Simulation summary

GGA-PBEsol gives Ti4SnC2P (P-6m2) an average volume per atom of 13.4 A^3/atom.

r²SCAN gives ScNb2Pd (P4/mmm) an average volume per atom of 18.3 A^3/atom.

r²SCAN gives SrNiRhSn2 (P4/nmm) an average volume per atom of 21.3 A^3/atom.

r2SCAN+rVV10 predicts that C26H26Cl4P2W (P-1) has an average volume per atom of 10.8 A^3/atom.

r²SCAN gives Sr4IrPt3Si4 (I-42m) an average volume per atom of 24.7 A^3/atom.

r2SCAN+rVV10 gives KHgPuSe3 (Cmcm) an average volume per atom of 28.8 A^3/atom.

r²SCAN gives K3Ir2H9 (P6_3/mmc) an average volume per atom of 14.5 A^3/atom.

r2SCAN+rVV10 predicts that BiTh3Te2 (P-3m1) has an average volume per atom of 29.0 A^3/atom.